Calculated properties

MgAu2Al (P63/mmc) | DFT (PBEsol) | unit-cell volume: 141.3 Å³ | number of atoms in the cell: 8 | volume per atom: 17.66 Å³
FeGe₂ (P4/mmm) | DFT (PBE) | unit-cell volume: 44.23 Å³ | number of formula units Z: 1 | volume per atom: 14.74 Å³